r²SCAN+rVV10 predicts that Be2ZrN2 (P63/mmc) has a formation enthalpy of -1.31 eV per atom.

r²SCAN, from the optical spectrum predicts that Mg3NiPd2Sn3 (I-4m2) has a Drude plasma frequency of 6.48 eV.